Calculated properties

PdIrO4 in P2/m | r²SCAN | E_above_hull: 0.0 meV per atom | cohesive energy: 4.48 eV per atom | DOS at the Fermi level: 0.18 per eV per atom | unrenormalised electronic heat capacity coefficient: 2.58 mJ/(mol K²) | density ρ: 9.41 g/cc | formation energy per atom including spin-orbit coupling: -0.734 eV per atom
TiSeTe in P3m1 | PBEsol+DMFT | coefficient of the T-linear term in the electronic heat capacity: 3.177 mJ/(mol K²)
AsLa2Pt8 in Amm2, orthorhombic | r²SCAN | E_above_hull: 0.0 meV per atom | cohesive energy: 6.05 eV per atom | DOS at the Fermi level: 0.41 per eV per atom | unrenormalised electronic heat capacity coefficient: 10.6 mJ/(mol K²) | density ρ: 15.17 g/cc | formation energy per atom including spin-orbit coupling: -0.910 eV per atom
orthorhombic As2BaZn2 | harmonic phonons in HSE06 (as a correction to r²SCAN's) | HSE06 vibrational entropy S_vib at 298 K: 197.0 J/(mol K) | isochoric phonon heat capacity at 298 K (harmonic, HSE06 hybrid functional): 120.0 J/(mol K) | HSE06 ratio of the top to the bottom of the first phonon gap (1 if gapless): 1 | highest Γ-point phonon frequency without LO-TO splitting (HSE06): 228 1/cm | largest imaginary phonon frequency (HSE06, given as negative, 0 if none): 0 1/cm | HSE06 frequency of the softest zone-centre optic mode (negative when imaginary): 48 1/cm
SrGe in Cmcm | r²SCAN | E_above_hull: 18 meV per atom | cohesive energy: 3.54 eV per atom | DOS at the Fermi level: 0.37 per eV per atom | unrenormalised electronic heat capacity coefficient: 1.76 mJ/(mol K²) | density ρ: 4.61 g/cc
NbO4Pb2 in I4/mmm, tetragonal | PBEsol+DMFT | coefficient of the T-linear term in the electronic heat capacity: 9.191 mJ/(mol K²)
Ag2Au5InZn2 in P4/mbm, tetragonal | r²SCAN | E_above_hull: 68 meV per atom | cohesive energy: 2.94 eV per atom | DOS at the Fermi level: 0.28 per eV per atom | unrenormalised electronic heat capacity coefficient: 6.6 mJ/(mol K²) | density ρ: 13.43 g/cc | formation energy per atom including spin-orbit coupling: -0.120 eV per atom
Ni3Al alloyed with Ag at 6 of 15 Ni positions | r²SCAN (remark: it fails the test of stability) | ΔV/V on formation from the elements: -5.31 % | ΔfH: -0.1769 eV/atom | reaction energy for formation from competing phases: 0.2011 eV/atom